Calculated properties

compound & symmetry & system & method & remark & Sommerfeld parameter γ [mJ/(mol K²)] \\
\hline
tetragonal WMo2Cr & P4/mmm, tetragonal & - & PBEsol+DMFT & - & 7.556 \\
hexagonal TaWMo2Co12 & P-6m2, hexagonal & -1% (0001) biaxial strain & PBEsol+DMFT & - & 77.33 \\
cubic V3CuN & Pm-3m, cubic & lattice fixed to that of Co3CuN & PBEsol+DMFT & - & 15.515 \\
CaRuAs & P4/nmm & - & PBEsol+DMFT & - & 7.419 \\
Zr2PdAs3 & P-4m2 & - & PBEsol+DMFT & - & 6.768 \\
TiZrGe & Ima2 & on the lattice of TiNbGe & PBEsol+DMFT & doubtful: differences from other cells or methods may come from unequal k-meshes, smearings or other settings & 4.398 \\
trigonal Ti2CN & P3m1, trigonal & - & PBEsol+DMFT & - & 3.028 \\
tetragonal RhPd5 & P4/mmm, tetragonal & (110) facet, thickness t = 5.8 Å & PBEsol+DMFT & - & 40.278 \\
CoNiAl2 & P4/mmm & - & PBEsol+DMFT & - & 8.324 \\
Co2NiAl & Fm-3m & - & PBEsol+DMFT & - & 51.20 \\
Fe6BSi2 & P-62m & - & PBEsol+DMFT & - & 182.88 \\
A15 V3Sn & Pm-3n & -3.6% uniaxial strain along [111] & PBEsol+DMFT & - & 22.452 \\